formula, space group, functional, result
monoclinic Sr4Pd4O11, "Pm, #6", DFT (r2SCAN), C44 47.1 GPa; C55 83.9 GPa; C66 39.9 GPa; C15 -1.8 GPa; C25 -7.6 GPa; C35 9.0 GPa
hexagonal Y2Ru3Al, "P63/mmc, #194", DFT (r2SCAN), C11 224 GPa; C12 128 GPa; C13 89.0 GPa; C33 217 GPa; C44 31.1 GPa
triclinic Ag2CoPdF6, "P-1, #2", r²SCAN+U, C24 -6.2 GPa; C25 -14.4 GPa; C26 2.2 GPa; C34 -9.3 GPa; C35 -2.8 GPa; C36 11.6 GPa
triclinic K3In(IO3)6, "P-1, #2", DFT (r2SCAN), C11 57.1 GPa; C12 14.1 GPa; C13 17.5 GPa; C22 62.4 GPa; C23 14.1 GPa; C33 63.8 GPa
tetragonal FeGa2S4, "I-42m, #121", r²SCAN and HSE06, C11 75.2 GPa; C12 48.9 GPa; C13 32.2 GPa; C33 74.0 GPa; C44 36.8 GPa; C66 54.1 GPa
CuAlSeS, Cc, DFT (r2SCAN), C46 0.3 GPa
tetragonal Sr2HfO4, "P42/ncm, #138", DFT (r2SCAN), C11 195 GPa; C12 106 GPa; C13 87.0 GPa; C33 214 GPa; C44 61.1 GPa; C66 99.7 GPa
tetragonal Na5Nd4Ge4O16F, "I-4, #82", DFT (r2SCAN), C16 -0.8 GPa
monoclinic LaP2, "P21/c, #14", DFT (r2SCAN), C11 125 GPa; C12 44.8 GPa; C13 50.7 GPa; C22 118 GPa; C23 45.8 GPa; C33 142 GPa
monoclinic Y4Ag3In2, "C2/m, #12", DFT (r2SCAN), C46 -0.6 GPa
monoclinic CrNb2S6, "C2/m, #12", r²SCAN+rVV10, C46 24.6 GPa
monoclinic K2MnV4O12, "P21/c, #14", r²SCAN+U, C11 47.1 GPa; C12 14.7 GPa; C13 31.1 GPa; C22 39.8 GPa; C23 33.1 GPa; C33 90.9 GPa
orthorhombic CdSbS2Cl, "Pnma, #62", DFT (r2SCAN), C44 23.2 GPa; C55 17.6 GPa; C66 18.4 GPa
Fe10AlB3, Fm-3m, DFT (r2SCAN), C11 291 GPa; C12 135 GPa; C44 85.7 GPa
monoclinic Mg2NiNb2O8, "C2/c, #15", r²SCAN+U, C44 83.0 GPa; C55 64.1 GPa; C66 61.4 GPa; C15 -13.8 GPa; C25 -5.3 GPa; C35 -27.7 GPa
Sr2NiIrO6, P1, r²SCAN+U, C45 1.9 GPa; C46 1.8 GPa; C56 2.0 GPa
tetragonal Y2Sb, "I4/mmm, #139", r²SCAN+rVV10, C11 93.5 GPa; C12 41.0 GPa; C13 39.8 GPa; C33 149 GPa; C44 38.5 GPa; C66 49.7 GPa
orthorhombic CrAsO4, "Cmcm, #63", r²SCAN+U, C11 314 GPa; C12 99.3 GPa; C13 73.9 GPa; C22 152 GPa; C23 65.8 GPa; C33 160 GPa
tetragonal LaFeCoP2, "I-4m2, #119", DFT (r2SCAN), C11 290 GPa; C12 79.0 GPa; C13 89.6 GPa; C33 163 GPa; C44 75.1 GPa; C66 121 GPa
orthorhombic CsIn3O5, "Pnma, #62", DFT (r2SCAN), C11 109 GPa; C12 51.6 GPa; C13 68.1 GPa; C22 204 GPa; C23 66.0 GPa; C33 131 GPa
thiospinel Lu2FeS4, -, DFT (r2SCAN), C11 105 GPa; C12 58.1 GPa; C44 37.8 GPa
orthorhombic PdInGa, "Pnma, #62", DFT (r2SCAN), C44 63.1 GPa; C55 22.5 GPa; C66 27.8 GPa
TlGaTe2, I4/mcm, r²SCAN+rVV10, C11 43.7 GPa; C12 19.8 GPa; C13 16.9 GPa; C33 73.2 GPa; C44 18.4 GPa; C66 15.0 GPa
monoclinic ordered In0.25Ga0.75N, "Cm, #8", DFT (r2SCAN), C46 -5.2 GPa
MgNi5P2, Immm, DFT (r2SCAN), C44 61.3 GPa; C55 86.0 GPa; C66 76.4 GPa
tetragonal NiGa2, "I4/mmm, #139", DFT (r2SCAN), C11 209 GPa; C12 62.5 GPa; C13 89.6 GPa; C33 212 GPa; C44 75.0 GPa; C66 44.1 GPa
tetragonal MgIn3, "I4/mmm, #139", DFT (r2SCAN), C11 57.7 GPa; C12 37.7 GPa; C13 37.3 GPa; C33 61.1 GPa; C44 9.0 GPa; C66 12.1 GPa
monoclinic AgIn(SO4)2, "C2/m, #12", DFT (r2SCAN), C11 75.5 GPa; C12 38.7 GPa; C13 24.8 GPa; C22 140 GPa; C23 45.1 GPa; C33 63.0 GPa
triclinic C18H12O14Yb2, "P-1, #2", r²SCAN+rVV10, C45 -4.4 GPa; C46 1.4 GPa; C56 -1.5 GPa
triclinic C12H9ClMnN8, "P-1, #2", r²SCAN+rVV10, C45 2.0 GPa; C46 3.0 GPa; C56 0.8 GPa
Heusler Ir2MnAl, -, DFT (r2SCAN), C11 330 GPa; C12 190 GPa; C44 151 GPa
cubic LaMgCuZn, "F-43m, #216", DFT (r2SCAN), C11 95.7 GPa; C12 42.2 GPa; C44 21.8 GPa